First-principles data

According to DFT-r2SCAN, Y3Rh4P4 (Immm) has an elastic constant (C44) of 75.3 GPa, an elastic constant (C55) of 86.0 GPa and an elastic constant (C66) of 73.2 GPa. At the DFT-r2SCAN level, Nb2MoCr (Imma) shows an interband ε2 (0.5 eV) of 82, an interband ε2 (0.75 eV) of 49, an interband ε2 (1 eV) of 39, an interband ε2 (1.25 eV) of 36, an interband ε2 (1.5 eV) of 34 and an interband ε2 (2 eV) of 30. According to r2SCAN with spin–orbit coupling, VNiPd2 (I4/mmm) has an orbital moments (spins along [1 −1 0], V) of -0.007 μB and an orbital moments (spins along [1 −1 0], Ni) of 0.039 μB. At the DFT-r2SCAN level, SrPt2Sn4 (Pnma) shows a plasma frequency of 3.20 eV, a rms Fermi velocity of 4.24 ×10⁵ m/s, a resistivity times mean free path of 24.3 ×10⁻¹⁶ Ω m², a lowest plasma frequency of 2.75 eV, a highest plasma frequency of 3.81 eV and a resistivity times mean free path along best axis of 18.9 ×10⁻¹⁶ Ω m². According to DFT-r2SCAN, MgRhAl11 (C2/m) has a plasma frequency of 5.85 eV, a rms Fermi velocity of 7.59 ×10⁵ m/s, a resistivity times mean free path of 11.7 ×10⁻¹⁶ Ω m², a lowest plasma frequency of 4.94 eV, a highest plasma frequency of 6.62 eV and a resistivity times mean free path along best axis of 9.45 ×10⁻¹⁶ Ω m². At the r2SCAN+rVV10 level, NbBr2Cl2 (Immm) shows a hole mass (along a) of 10 m_e. According to HSE06 with spin–orbit coupling, the Al0.4375Ga0.5625N/Al0.5625Ga0.4375N heterojunction, (0001) orientation, at the in-plane lattice constant of GaN (remark: this method failed a lab check: barrier for holes) has a hole barrier from the first layer into the second of 0.0484 eV. According to DFT-r2SCAN, In2GaS (Cmcm) (biaxially strained by -2% in the (010) plane) has a longest distance from S to its first shell of neighbours of 2.849 Å and a strain normal to the (010) plane of 1.469 %. According to DFT-r2SCAN, CeAmIn6 (P4/mmm) has a net magnetic moment of 0.0 μB/atom. At the DFT-r2SCAN level, the (001) face of La2MgZn4Ga3 (P-4m2) (terminated by half a layer of Zn over MgGa) shows a work function of 4.0 eV. According to DFT-r2SCAN, Nb2PtAu (Cmmm) has a nearest neighbours (Nb–Nb) of 2.82 Å and a nearest neighbours (Pt–Au) of 2.82 Å. According to r2SCAN+rVV10, U2O3Cl4 (C2/m) has a highest phonon frequency of 810 cm-1 and a highest longitudinal phonon frequency at gamma of 783 cm-1. According to PET-MAD-S 1.6 (machine-learned potential), MgCd4ZnS6 (P3m1) has a volume of 24 Å³/atom. According to DFT-PBEsol, ScAgIn2 (Fm-3m) has a longitudinal speed of sound in a polycrystal of 3.661 km/s, a transverse speed of sound in a polycrystal of 1.679 km/s and an elastic Debye temperature of 205.8 K. According to MACE-MPA-0 (machine-learned potential), Ta4NiP (P4/mcc) has a volume of 16 Å³/atom. According to MACE-MPA-0 (machine-learned potential), Ti3Fe (Immm) has a bulk modulus of 154 GPa. According to r2SCAN+rVV10, Nb4Mo3Ni2 (P-3m1) (in the unit cell of Nb4Mo3Ru2) has a density of states within about 0.2 eV of the Fermi level of 1.134 states/eV per atom. At the DFT-r2SCAN level, Ag2CuBrCl3 (R-3m) shows a net magnetic moment of 0.1 μB/atom. At the DFT-PBEsol level, the (110) surface of Tl2TiCl2Br4 (C2/m) (11.5 Å film) shows a surface ionization energy of 6.5 eV. According to DFT-r2SCAN, Y3Rh8In (R3m) has an interband ε2 (0.5 eV) of 93, an interband ε2 (0.75 eV) of 71, an interband ε2 (1 eV) of 57, an interband ε2 (1.25 eV) of 42, an interband ε2 (1.5 eV) of 42 and an interband ε2 (2 eV) of 29. At the r2SCAN+rVV10 level, PaSe2I2 (C2/m) shows a field gradient Vzz (I) of -16.7 ×10²¹ V/m², a field gradient's asymmetry (I) of 0.71, a quadrupole coupling size (I) of 278 MHz and a highest NQR line (I) of 77.0 MHz. According to DFT-r2SCAN, LuScNi2Al4 (C2/m) (2:2 superlattice) has a mean distance from Sc to its 13 nearest neighbours of 3.012 Å and a mean distance from Lu to its 13 nearest neighbours of 3.033 Å. At the DFT-r2SCAN level, YRuCu (Cmcm) shows a colour CIELAB (L*) of 81, a colour CIELAB (a*) of 1, a colour CIELAB (b*) of 1 and a colour CIELAB (C*) of 2. At the r2SCAN+U+rVV10 level, CoMn2O6 (C2/m) shows a shear modulus of 49.5 GPa, a Young's modulus of 123 GPa, a Poisson ratio of 0.24, a density of 4.75 g/cm³, a hydrostatic bulk modulus of 46.0 GPa and a universal anisotropy index of 12.